Simulation summary

Crystal & Symmetry & Method & Computed optical absorption edge minus bandgap [eV] & Double refraction for 589 nm light & Refractive index at 589 nm \\
\hline
Ba$_{2}$CuO$_{3}$ & P4$_{2}$/mmc & r2SCAN+U & 0.64 & 1.129 & 1.81 \\